Computed values

Compound; Symmetry; Case; Functional; Mean of the two principal surface stresses (tension positive) [N/m]
NiBi (nickel bismuthide); #63; (001) slab, NiBi termination above NiBi; DFT-r2SCAN; 1.7
Ba2PdPtIn4; Amm2; (100) surface, ending in half a plane of BaPd over In; DFT-r2SCAN; 0.7
rock-salt tin monophosphide; -; (100) slab, SnP termination above SnP; DFT-r2SCAN; 1.4
SmCu2Ge2; I4/mmm; (001) surface, ending in half a plane of Sm over Ge; DFT-r2SCAN; 0.3